Formula, Space group, Theory, Molar heat capacity at constant volume at 50 K [J/(mol K)], Molar heat capacity at constant volume at 100 K [J/(mol K)], Molar heat capacity at constant volume at 200 K [J/(mol K)], Molar heat capacity at constant volume at 298 K [J/(mol K)], Molar heat capacity at constant volume at 600 K [J/(mol K)], Molar heat capacity at constant volume at 1000 K [J/(mol K)]
rubidium sesquioxide (Rb4(O2)3), "P1, No. 1", r2SCAN, 110, 174, 211, 224, 240, 246